DFT results

Q: What does r2SCAN give for Ga2 Hf1 Pd4 Sc1 (space group P-6m2, No. 187)?
A: The colour CIELAB (L*) is 66, the colour CIELAB (a*) is 8, the colour CIELAB (b*) is -13 and the colour CIELAB (C*) is 15.

Q: What does r2SCAN give for BaMg2AuIn (space group I4mm)?
A: The colour CIELAB (L*) is 83, the colour CIELAB (a*) is 1, the colour CIELAB (b*) is -2 and the colour CIELAB (C*) is 2.

Task: estimate the r2SCAN result for Al1 Ga2 Sr1 Zn1 (space group I-4m2, No. 119).
Answer: colour CIELAB (L*) 80, colour CIELAB (a*) -6, colour CIELAB (b*) 1 and colour CIELAB (C*) 6

Task: estimate the r2SCAN result for Au3 Mg1 Sc2 (space group P-3m1, No. 164).
Answer: colour CIELAB (L*) 73, colour CIELAB (a*) 10, colour CIELAB (b*) 9 and colour CIELAB (C*) 14

Q: What does r2SCAN give for Al1 B14 Ca1 (space group Imma, No. 74)?
A: The colour CIELAB (L*) is 54, the colour CIELAB (a*) is 1, the colour CIELAB (b*) is -7 and the colour CIELAB (C*) is 7.

Q: What does r2SCAN give for Al2 Ge1 Pd5 (space group Pbam, No. 55)?
A: The colour CIELAB (L*) is 78, the colour CIELAB (a*) is -1, the colour CIELAB (b*) is 6 and the colour CIELAB (C*) is 6.

Task: estimate the r2SCAN result for In2 Pt1 Sc3 (space group Cmmm, No. 65).
Answer: colour CIELAB (L*) 76, colour CIELAB (a*) -1, colour CIELAB (b*) 2 and colour CIELAB (C*) 2

Task: estimate the r2SCAN result for Ca1 Pd9 Sc2 (space group P4/mmm, No. 123).
Answer: colour CIELAB (L*) 80, colour CIELAB (a*) -7, colour CIELAB (b*) -5 and colour CIELAB (C*) 9

Q: What does r2SCAN give for Ca3Ni4B4N3 (space group I4/mmm)?
A: The colour CIELAB (L*) is 74, the colour CIELAB (a*) is -2, the colour CIELAB (b*) is 7 and the colour CIELAB (C*) is 7.

Q: What does r2SCAN give for Cu1 La2 Zn1 (space group Fm-3m, No. 225)?
A: The colour CIELAB (L*) is 81, the colour CIELAB (a*) is -4, the colour CIELAB (b*) is 2 and the colour CIELAB (C*) is 5.

Task: estimate the r2SCAN result for Mo2 Ni1 P4 Ti1 (space group P-3m1, No. 164).
Answer: colour CIELAB (L*) 76, colour CIELAB (a*) -2, colour CIELAB (b*) -2 and colour CIELAB (C*) 3

Q: What does r2SCAN+rVV10 give for As4 Ca1 Sr5 (space group Immm, No. 71)?
A: The colour CIELAB (L*) is 62, the colour CIELAB (a*) is -3, the colour CIELAB (b*) is -2 and the colour CIELAB (C*) is 4.

Task: estimate the r2SCAN result for HfTi2Pt9 (space group P4/mmm).
Answer: colour CIELAB (L*) 83, colour CIELAB (a*) -1, colour CIELAB (b*) 0.00 and colour CIELAB (C*) 1

Task: estimate the r2SCAN result for Ag1 Ba1 La2 (space group P4mm, No. 99).
Answer: colour CIELAB (L*) 81, colour CIELAB (a*) 1, colour CIELAB (b*) 5 and colour CIELAB (C*) 5

Q: What does r2SCAN give for Cu2Au3In (space group Cmmm)?
A: The colour CIELAB (L*) is 83, the colour CIELAB (a*) is 5, the colour CIELAB (b*) is 3 and the colour CIELAB (C*) is 6.

Q: What does r2SCAN give for Mg1 Pr1 Sn1 (space group I4/mmm, No. 139)?
A: The colour CIELAB (L*) is 72, the colour CIELAB (a*) is 1, the colour CIELAB (b*) is 0.00 and the colour CIELAB (C*) is 1.

Q: What does r2SCAN give for Au14 In1 Sn1 (space group P4/mmm, No. 123)?
A: The colour CIELAB (L*) is 85, the colour CIELAB (a*) is 4, the colour CIELAB (b*) is 11 and the colour CIELAB (C*) is 12.

Task: estimate the r2SCAN result for Al1 C2 In1 Ta4 (space group P-6m2, No. 187).
Answer: colour CIELAB (L*) 71, colour CIELAB (a*) 4, colour CIELAB (b*) -2 and colour CIELAB (C*) 4

Task: estimate the r2SCAN result for CaAg2Sn3 (space group Immm).
Answer: colour CIELAB (L*) 86, colour CIELAB (a*) 1, colour CIELAB (b*) 6 and colour CIELAB (C*) 6

Q: What does r2SCAN give for Ca3 Pt8 Y1 (space group R3m, No. 160)?
A: The colour CIELAB (L*) is 80, the colour CIELAB (a*) is 1, the colour CIELAB (b*) is 2 and the colour CIELAB (C*) is 2.

Q: What does r2SCAN give for Ir1 Sn3 Y4 (space group Pmm2, No. 25)?
A: The colour CIELAB (L*) is 71, the colour CIELAB (a*) is 3, the colour CIELAB (b*) is 0.00 and the colour CIELAB (C*) is 3.

Task: estimate the r2SCAN result for La1 Mg12 (space group I4/mmm, No. 139).
Answer: colour CIELAB (L*) 90, colour CIELAB (a*) 3, colour CIELAB (b*) 0.00 and colour CIELAB (C*) 3

Task: estimate the r2SCAN result for Au2 Pd3 Sn1 (space group Cmmm, No. 65).
Answer: colour CIELAB (L*) 80, colour CIELAB (a*) 2, colour CIELAB (b*) 7 and colour CIELAB (C*) 7

Task: estimate the r2SCAN result for Hf1 N4 Sr1 Zr2 (space group R3m, No. 160).
Answer: colour CIELAB (L*) 70, colour CIELAB (a*) 27, colour CIELAB (b*) 46 and colour CIELAB (C*) 53